formula & space group & method & magnetic moment [μB per formula unit] \\
\hline
cubic Pd3AgSn8 & Pm-3m, No. 221 & r²SCAN & 0.00 \\